cubic Ag(110)/orthorhombic Ag₂BaSnSe₄(001) interface, coincidence cell 2 / r2SCAN+rVV10 / minimum interfacial distance: 2.62 Å / interface dipole potential: -0.463 eV
P-4m2 InGaSb2(112) [zincblende (110)] on Ima2 Sr2In2O5(100) / r2SCAN+rVV10 / minimum interfacial distance: 1.80 Å / interface dipole potential: -0.38 eV